Calculated properties

Ge$_{2}$Ir$_{2}$Y (I4/mmm, #139) by r2SCAN → elastic constant (C11) 278 GPa, elastic constant (C12) 126 GPa, elastic constant (C13) 105 GPa, elastic constant (C33) 270 GPa, elastic constant (C44) 79.3 GPa, elastic constant (C66) 116 GPa
AuFe$_{4}$Nb (F$\bar{4}$3m, #216) by r2SCAN → elastic constant (C11) 224 GPa, elastic constant (C12) 131 GPa, elastic constant (C44) 110 GPa
Al$_{2}$Li$_{3}$MnO$_{6}$ (P$\bar{1}$, #2) by r2SCAN+U → energy above hull 55 meV/atom, density 3.24 g/cm³
MnSb4O12 (P1) by r2SCAN+U → electron mass (at 16° from [011]) 2.4 m_e, electron mass (at 11° from [01−1]) 10 m_e, electron mass (at 11° from a) 21 m_e
zinc gate on amorphous hafnium silicate by r2SCAN (remark: a learned potential made the glass; this method failed a lab check: effective work function on HfO₂) → effective work function 4.067 eV
O$_{6}$SnSr$_{2}$Ti (C2/m, #12) by GW (G0W0@r2SCAN) → calculated band gap 5.25 eV
LaS$_{3}$Sb (P2$_{1}$/c, #14) by r2SCAN → formation energy -1.37 eV/atom
Al$_{2}$GaN$_{3}$ (P6$_{3}$mc, #186), temperature: 300 by Boltzmann equation in r2SCAN → mean lattice thermal conductivity in r2SCAN at 300 K 160.7 W/(m K), lattice thermal conductivity in its worst direction at 300 K by the Boltzmann equation in r2SCAN 96.59 W/(m K), ratio of the best direction's lattice thermal conductivity to the worst's at 300 K by the Boltzmann equation in r2SCAN 2.00, mean width of the phonons, as a share of their frequency, at 300 K by the Boltzmann equation in r2SCAN 0.23 %, share of the lattice thermal conductivity that is tunnelling between modes at 300 K by the Boltzmann equation in r2SCAN 0.05 %